DFT results

With r2SCAN+rVV10, we obtain for BaV2O6 (C222) a G-modulus of 26 GPa and an E-modulus of 67 GPa. Calculations on GeTe2O8 (Cc) with r2SCAN+rVV10 yield a G-modulus of 72 GPa and an E-modulus of 176 GPa. With DFT (r2SCAN), we obtain for Al1 Ir4 Li2 Ta1 (#123) a G-modulus of 106 GPa and an E-modulus of 275 GPa. With DFT (r2SCAN), we obtain for Al2 In1 Sr5 (#140) a G-modulus of 13.1 GPa, an E-modulus of 33.3 GPa, a negative ratio of transverse to axial strain of 0.27, a ρ of 3.28 g/cm^3, a bulk modulus of elasticity of 24.2 GPa and a universal elastic anisotropy index of 1.1. Calculations on As2 Eu1 Ni2 (#129) with DFT (r2SCAN) yield a G-modulus of 48 GPa and an E-modulus of 126 GPa. With DFT (r2SCAN), we obtain for Ge2 Mg1 Rh1 (#63) a G-modulus of 50 GPa and an E-modulus of 130 GPa. Calculations on Ba1 Mg3 (#63) with DFT (r2SCAN) yield a G-modulus of 10.3 GPa, an E-modulus of 27.0 GPa, a negative ratio of transverse to axial strain of 0.30, a ρ of 2.68 g/cm^3, a bulk modulus of elasticity of 22.6 GPa and a universal elastic anisotropy index of 1.3. Calculations on Na5 O5 V1 (#57) with DFT (r2SCAN) yield a G-modulus of 29 GPa and an E-modulus of 72 GPa.